Simulation summary

Au3NbTe4 [P-43m] by r2SCAN+rVV10 -> cell volume V 239.3 Å³, number of atoms in the cell 8
Li₂S₄W [I4̄2m, no. 121] by DFT (LDA) -> cell volume V (14 atoms) 310.9 Å³
Ba3Sc2S6 [I4/mmm] by vdW-DF2 -> cell volume V 652.4 Å³, number of formula units Z 2, volume per atom 29.65 Å³
Ti3Pt [Pm-3n] by DFT (r2SCAN) -> cell volume V (8 atoms) 126.9 Å³
monoclinic nickel diphosphide [C2/c, no. 15] by DFT (r2SCAN) -> cell volume V (Z = 4) 176.4 Å³, volume per atom 14.70 Å³
MnCo4In3 [R-3m] by DFT (r2SCAN) (remark: doubtful) -> cell volume V (hexagonal axes, 24 atoms) 343.5 Å³
IrPS [Pca21] by DFT (r2SCAN) -> cell volume V 182.3 Å³, number of formula units Z 4, volume per atom 15.19 Å³
Cu₂O₆WZr [R3̄, no. 148] by DFT (PBEsol) -> cell volume V (hexagonal axes, 30 atoms) 334.3 Å³
Co₂GeTb₂ [Cmmm, no. 65] by DFT (r2SCAN) -> cell volume V 192.3 Å³, number of formula units Z 2
C₃GeHf₃Sn [Amm2, no. 38] by PET-OMat-S (machine-learned potential) -> cell volume V 301.0 Å³, number of formula units Z 2
β-dilithium sulfate [P2₁/c, no. 14] by DFT (r2SCAN) -> cell volume V 326.2 Å³, number of formula units Z 4, volume per atom 11.65 Å³
LiZn [R3̄m, no. 166] by DFT (LDA) -> cell volume V (hexagonal axes) 81.05 Å³, number of atoms in the cell 6
S₅SeZn₆ [P3m1, no. 156] by DFT (PBEsol) -> cell volume V 236.9 Å³, number of formula units Z 1
N₃TaZn₂ [P6₃mc, no. 186] by DFT (r2SCAN) -> cell volume V (36 atoms) 451.1 Å³
α′-digallium trisulfide [Cc, no. 9] by LAK -> cell volume V (20 atoms) 454.0 Å³
F₇Fe₄O [Cm, no. 8] by r2SCAN+U -> cell volume V (Z = 2) 286.8 Å³, volume per atom 11.95 Å³
Mn2FeCo [Amm2] by DFT (PBEsol) -> cell volume V (16 atoms) 161.4 Å³
PuRh₃ [Pm3̄m, no. 221] by DFT (r2SCAN) -> cell volume V 62.54 Å³, number of formula units Z 1, volume per atom 15.64 Å³
In₂MgSr [Fm3̄m, no. 225] by MACE-MPA-0 (machine-learned potential) -> cell volume V (Z = 4) 447.9 Å³, volume per atom 27.99 Å³
GeIr₂LaSi [I4mm, no. 107] by LAK -> cell volume V 186.1 Å³, number of atoms in the cell 10
antimony selenide bromide [Pnma, no. 62] by PBE+D3 -> cell volume V (12 atoms) 358.1 Å³, volume per atom 29.85 Å³
FeNi2ZnN [P4/mmm] by DFT (PBEsol) -> cell volume V (Z = 1) 51.02 Å³
Cu₄Ru₄TbYZr₂ [P3m1, no. 156] by PET-OMat-S (machine-learned potential) -> cell volume V 201.0 Å³, number of atoms in the cell 12
BiFTe [P6₃mc, no. 186] by DFT (PBEsol) -> cell volume V 160.9 Å³, number of atoms in the cell 6